## Al₃YO₆ (space group C2/c, No. 15), electron carriers
HSE06 + SOC results
highest power factor normalised by the relaxation time at 300 K: 2.8 ×10¹⁰ W/(m K² s)
highest power factor normalised by the relaxation time at 600 K: 7.5 ×10¹⁰ W/(m K² s)
highest power factor normalised by the relaxation time at 900 K: 13 ×10¹⁰ W/(m K² s)

## GaPt₆Ba₂B (space group R3̄m, No. 166)
DFT-r2SCAN results
modulus of elasticity in shear: 26.4 GPa
Young's modulus E: 73.7 GPa
negative ratio of transverse to axial strain: 0.40
crystallographic density Dx: 13 g/cc
bulk modulus: 117 GPa
universal anisotropy: 1.3